| Compound | Space group | Theory | Cell volume [Å³] | Number of formula units Z | Volume per atom [Å³] |
|---|---|---|---|---|---|
| orthorhombic VO(OH)2 | Imm2 | r2SCAN+rVV10 | 199.0 | 4 | 8.290 |